DFT results

triniobium aluminide [P6<sub>3</sub>/mmc] by r²SCAN => total magnetic moment 0.00 μB per formula unit
VCo<sub>3</sub> intermetallic [Pm-3m] by r²SCAN => net magnetic moment 1.8 μB/formula unit
NdFeSi<sub>3</sub> (neodymium iron silicide) [Fmm2] by BEEF-vdW (remark: another spin order may be lower) => total magnetic moment 3.22 μB per formula unit
scandium orthoaluminate [R3c] by r²SCAN => total spin moment per formula unit 0.00 μB
BaNiAs (barium nickel arsenide) [P2<sub>1</sub>3] by GGA-PBEsol => net moment per formula unit 0.00 μB
CoNi2Cu [C2/m] by r²SCAN (remark: another spin order may be lower) => net magnetisation per formula unit 3.00 μ_B
trimagnesium dinitride [I4/mmm] by r²SCAN => total spin moment 0.00 μB/formula unit
Nb<sub>3</sub>Te<sub>5</sub> (niobium telluride) [P1] by r2SCAN+rVV10 => magnetic moment 0.00 μB per formula unit
VNi4Pd3 [I4/mmm] by r²SCAN => magnetic moment 0.33 μB per formula unit
Nb<sub>4</sub>GaC<sub>2</sub> (niobium gallium carbide) [Cmcm] by r²SCAN => net magnetic moment 0.00 μB/formula unit
PdPt<sub>2</sub>Cu intermetallic [Cmmm] by r²SCAN => total magnetic moment 0.00 μB per formula unit
ZrFe6Ge6 [P6/mmm] by r²SCAN => net moment 0.00 μB/formula unit